Computed values

tetragonal ZnRu4Ta3 in P4/mmm, #123; r2SCAN; V/N: 15.1 Å³/atom
trigonal Al2LaBaGe2 in P-3m1, #164; r2SCAN; V/N: 25.9 Å³/atom
1T-HfTe2 in P-3m1, at 1 GPa; rev-vdW-DF2; V/N: 29.9 Å³/atom
tetragonal CrAg2F6 in P42/mnm, #136; r2SCAN+U; V/N: 14.1 Å³/atom
orthorhombic ordered AlP0.2As0.8 in Imm2, #44; HISS+SOC; V/N: 22.2 Å³/atom
rhombohedral BiAl2NaO6 in R3, #146; TM; V/N: 10.4 Å³/atom
monoclinic Cu7Ba5K7O12 in C2/m, #12; r2SCAN+U; V/N: 19.7 Å³/atom
FrHg3F9 in P6/mmm; r2SCAN; V/N: 19.4 Å³/atom
Ca3Ag2Sn in P4/mmm; HISS; V/N: 27.0 Å³/atom
Fe4PdPt15 in P4/mmm; r2SCAN; V/N: 14.8 Å³/atom
rhombohedral TiAl2MnO6 in R3, #146, (0001) plane strained biaxially by -1%; PBEsol (remark: not the ground state); V/N: 9.3 Å³/atom
trigonal Ce2SiI2 in P-3m1, #164; r2SCAN+rVV10; V/N: 36.1 Å³/atom